First-principles data

Calculations on rhombohedral Ga₅N₃As₂ in R3m ((101̄0) biaxial strain, ε = -2%) with DFT-PBEsol yield a lowest zone-center optical phonon frequency (negative if imaginary) of 37.74 1/cm. With DFT-PBEsol, we obtain for hexagonal intermetallic MnCuGa in P6₃/mmc ((112̄0) biaxial strain, ε = +2.4%) a lowest zone-center optical phonon frequency (negative if imaginary) of 65.23 1/cm. Calculations on tetragonal Hf₂Ti₂GeSi in P4mm with DFT-PBEsol yield a lowest zone-center optical phonon frequency (negative if imaginary) of 102.6 1/cm. Calculations on ZnSe in Fm-3m (+1% biaxial strain in the (001) plane) with HSE03 yield a lowest zone-center optical phonon frequency (negative if imaginary) of -46.16 1/cm.